{"formula": "Na3SbO3", "sg": "I-43m, #217", "case": "Sb-site Te (Te_{Sb})", "xc": "HSE06", "transition level above valence band (+1/0) [eV]": 2.86, "transition level below conduction band (+1/0) [eV]": 1.23, "transition level above valence band (0/-1) [eV]": 3.65, "transition level below conduction band (0/-1) [eV]": 0.44}
{"formula": "CoP2O6", "sg": "P-31m", "xc": "PET-OMat-S (machine-learned potential)", "remark": "not the ground state; without LO-TO splitting", "top optical phonon [cm-1]": 851}
{"formula": "BiCrF6", "sg": "R-3, #148", "xc": "r2SCAN+U", "energy above hull [meV/atom]": 43, "density [g/cm³]": 5.32, "formation energy with spin-orbit coupling [eV/atom]": -2.716}
{"formula": "tetragonal YSi2(101) on top of chalcopyrite AgInTe2(110)", "xc": "r2SCAN+rVV10 with HSE06 band edges", "remark": "this method failed a lab check: a barrier's change between two metals on one substrate", "electron barrier [eV]": -0.17, "hole barrier [eV]": 0.97}